Computed values

1. NiTe (R3m): r2SCAN meta-GGA cell volume (hexagonal axes, Z = 9) 344.2 Å³